DFT results

Formula; Space group; Functional; Result
tetragonal Ag2ZnI4; I-4; r²SCAN; "volume of the unit cell 502.7 Å³; number of formula units Z 2; volume per atom 35.91 Å³"
orthorhombic Ta2Ni; Fmmm; DFT-LDA; "unit cell volume 177.9 Å³; number of atoms in the cell 12"
tetragonal NbVFe2Sb2; P-4m2; GGA-PBEsol; "conventional cell volume (6 atoms) 98.15 Å³; volume per atom 16.36 Å³"
rhombohedral Cs2LiGe3As; R3m; HSE; unit cell volume (hexagonal axes, 21 atoms) 665.5 Å³
AlSb; F-43m; GGA-PBEsol; "cell volume V 234.7 Å³; number of atoms in the cell 8; volume per atom 29.34 Å³"
cubic Sc3SnB; Pm-3m; r²SCAN; "unit-cell volume 100.4 Å³; number of formula units Z 1; volume per atom 20.08 Å³"
Ca4P2Te; I-42d; r²SCAN; "volume of the unit cell 722.7 Å³; number of formula units Z 4"
rhombohedral Ga5NAs3P; R3m; BEEF-vdW; "conventional cell volume (hexagonal axes) 631.8 Å³; number of formula units Z 3"